Compound; Space group; Method; Remark; Result
CaCd₃O₄; Cmmm, orthorhombic; DFT-PBEsol; -; "cell volume V 210.3 Å³; number of atoms in the cell 16; volume per atom 13.14 Å³"
Ti₅Sn₂B₈; P6̄m2, hexagonal; DFT-r2SCAN; -; "volume of the conventional unit cell 165.2 Å³; number of atoms in the cell 15"
ZnGe(NH₃)₂(S₄)S₂; I2₁2₁2₁, orthorhombic; DFT-HSE06; -; "conventional cell volume 1807 Å³; number of atoms in the cell 64"
ordered PbZr₀.₂₅Ti₀.₇₅O₃; I4mm, tetragonal; DFT-HSE06; -; unit cell volume (40 atoms) 552.8 Å³
Nd₂Co₁₉Si₃; C2/m, monoclinic; DFT-PBE; -; cell volume (Z = 2) 597.6 Å³
MnIrZn₄; Immm, orthorhombic; DFT-PBEsol; not the ground state; volume of the unit cell (12 atoms) 160.6 Å³
ordered ZnSn₀.₅Si₀.₅O₃; R3, rhombohedral; rigid-ion Morse (force field); -; "volume of the conventional unit cell (hexagonal axes) 295.9 Å³; number of atoms in the cell 30"
MgZnGeO₄; Imma, orthorhombic; rigid-ion Morse (force field); -; "unit cell volume 285.7 Å³; number of formula units Z 4"
SrNb₂V₂O₁₁; R3̄m, rhombohedral; PBE+U; -; cell volume V (hexagonal axes, Z = 3) 755.0 Å³
ZnInTe; Cm; r²SCAN+rVV10; -; "cell volume 682.6 Å³; number of atoms in the cell 24"
PbSi₅C₆; P31m, trigonal; GFN1-xTB (tight binding); -; conventional cell volume (Z = 1) 144.6 Å³
ZrNiGeSi; Pm, monoclinic; DFT-PBEsol; -; "unit cell volume 123.2 Å³; number of formula units Z 2; volume per atom 15.40 Å³"
antifluorite Li2Se; Fm-3m; DFT-PBE; -; "cell volume V (Z = 4) 218.3 Å³; volume per atom 18.20 Å³"
HgZnTeSe; R3m, rhombohedral; HSE06+D3; -; "cell volume (hexagonal axes) 332.4 Å³; number of formula units Z 3"
rhombohedral boron carbide; R3̄m, rhombohedral; r²SCAN0; -; "unit cell volume (hexagonal axes) 328.1 Å³; number of formula units Z 9"
ordered Sn₀.₅Si₁.₅GeC; Amm2, orthorhombic; SCAN; -; "cell volume 262.0 Å³; number of atoms in the cell 16"